{"compound": "monoclinic AlLa₂O₆V", "space_group": "P2₁/c, No. 14", "method": "r2SCAN+U", "Néel temperature [K]": 17, "mean-field ordering temperature [K]": 21, "θ_CW [K]": -17, "magnon bandwidth [meV]": 6.1, "maximum magnon propagation speed [km s⁻¹]": 3.0, "spin-wave velocity along the slowest direction [km s⁻¹]": 2.1}
{"compound": "monoclinic Au₆Hf₂Zr", "space_group": "C2/m, No. 12", "method": "r2SCAN", "lightness (L*)": 75, "color coordinate a*": 0.00, "CIELAB b* (+ yellow, − blue)": 3, "chroma in the CIE L*a*b* colour space": 3}
{"compound": "orthorhombic CuF₄K₂", "space_group": "Cmce, No. 64", "method": "r2SCAN", "saturation magnetization [T]": 0.11}
{"compound": "PuMoF6", "space_group": "C2/m", "method": "r2SCAN+U", "saturation magnetization [T]": 0.84}
{"compound": "trigonal Ba₂Mg₁₂Si₇", "space_group": "P-3, No. 147", "method": "HSE06", "calculated VBM–CBM gap [eV]": 0.45}
{"compound": "SiSe2", "space_group": "Ibam", "system": "at 6 GPa", "method": "rev-vdW-DF2", "median photon energy of the optical transitions [eV]": 5.114}
{"compound": "tetragonal AlAu₄Mg₃Sr₂", "space_group": "P-4m2, No. 115", "method": "r2SCAN", "cell volume per atom [Å³ per atom]": 23.2}
{"compound": "rhombohedral CaMg₂Pd₄Sc", "space_group": "R-3m, No. 166", "method": "r2SCAN", "elastic constant C11 [GPa]": 138, "elastic constant C12 [GPa]": 71.4, "elastic constant C13 [GPa]": 60.6, "elastic constant C33 [GPa]": 77.0, "elastic constant C44 [GPa]": 25.8, "elastic constant C14 [GPa]": -11.6}
{"compound": "monoclinic B₂PdRh₃", "space_group": "C2/m, No. 12", "method": "r2SCAN", "unscreened Drude ħω_p [eV]": 3.88, "lowest bare plasma energy over all polarisations [eV]": 3.54, "position of the lowest plasmon resonance [eV]": 19.81, "plasmonic FOM (−Re ε/Im ε) at 633 nm": 0.39, "α_s (opaque sample) [%]": 37, "daylight transmittance of a 10 nm film [%]": 27}
{"compound": "orthorhombic BiCsLi₄RbSb", "space_group": "Pmm2, No. 25", "system": "at a pressure of 8 GPa", "method": "PBEsol", "min. optical phonon freq. at Γ (imag. as negative) [cm⁻¹]": 52.79}
{"compound": "monoclinic CCl₂Eu₂N₂", "space_group": "C2/m, No. 12", "system": "for T = 600 K", "method": "r2SCAN", "frequency at which the normalised accumulated lattice thermal conductivity reaches 50% [cm⁻¹]": 42, "frequency at which the normalised accumulated lattice thermal conductivity reaches 90% [cm⁻¹]": 96}
{"compound": "tetragonal Pd₄Pt₄Zn", "space_group": "I4/mmm, No. 139", "method": "r2SCAN", "formation energy [eV per atom]": -0.17}
{"compound": "tetragonal Cs₄HfSe₄", "space_group": "I-42m, No. 121", "method": "r2SCAN+rVV10", "cell volume per atom [Å³ per atom]": 41.7}
{"compound": "monoclinic Fr₂O₁₂W₃Zr", "space_group": "C2, No. 5", "system": "substitutional nitrogen on the oxygen site, 4c lattice site at (0.13, 0.69, 0.69) in reduced coordinates", "method": "HSE06", "E(3+/2+) - E_VBM [eV]": 1.69, "E_CBM - E(3+/2+) [eV]": 2.70}
{"compound": "trigonal Pt₂S₈Se₂Sn₃", "space_group": "P3m1, No. 156", "system": "ε_[11-20] = -1%, uniaxial", "method": "rVV10", "cell volume per atom [Å³ per atom]": 22.3}
{"compound": "monoclinic Co₂MgO₈V₂", "space_group": "C2/m, No. 12", "method": "r2SCAN+U", "elastic constant C44 [GPa]": 55.8, "elastic constant C55 [GPa]": 59.6, "elastic constant C66 [GPa]": 71.9, "elastic constant C15 [GPa]": -9.1, "elastic constant C25 [GPa]": -1.3, "elastic constant C35 [GPa]": -8.8}
{"compound": "monoclinic NTiZr", "space_group": "C2/m, No. 12", "method": "r2SCAN", "elastic constant C46 [GPa]": -43.7}
{"compound": "La4Ir", "space_group": "I41/amd", "method": "r2SCAN", "5d-projected electron count per La site in the occupied bands": 2.2, "centre of gravity of the occupied La 5d states with respect to the Fermi energy [eV]": -1.38, "4f-projected electron count per La site in the occupied bands": 0.1, "centre of gravity of the occupied La 4f states with respect to the Fermi energy [eV]": -1.70, "5d-projected electron count per Ir site in the occupied bands": 7.9, "centre of gravity of the occupied Ir 5d states with respect to the Fermi energy [eV]": -3.05}
{"compound": "tetragonal Hf₃O₈Zr(114)", "space_group": "I-42m, No. 121", "system": "outermost layer half a layer of O, subsurface half a layer of O and HfZr, from the bulk band edges", "method": "HSE06", "surface EA [eV]": 2.87}
{"compound": "Zr6RhTe2", "space_group": "P-62m", "method": "r2SCAN", "5p-projected electron count per Te site in the occupied bands": 4.2, "centre of gravity of the occupied Te 5p states with respect to the Fermi energy [eV]": -5.13}
{"compound": "1T-Te₂Zr", "method": "rVV10", "cell volume per atom [Å³ per atom]": 31.3}
{"compound": "tetragonal BaCdFSb", "space_group": "P4/nmm, No. 129", "method": "HSEsol", "high-frequency relative permittivity": 7.89, "minimum optical phonon frequency at q = 0 [cm⁻¹]": 56, "max. Gamma-point phonon frequency (incl. LO/TO splitting) [cm⁻¹]": 311}
{"compound": "orthorhombic Ho₂Pb₃S₁₂Sn₃", "space_group": "Pmc2₁, No. 26", "method": "r2SCAN", "B_0 [GPa]": 56}
{"compound": "cubic Ba₂NbO₆Ti", "space_group": "Fm-3m, No. 225", "system": "at a pressure of 2 GPa", "method": "PBEsol", "cell volume per atom [Å³ per atom]": 12.9}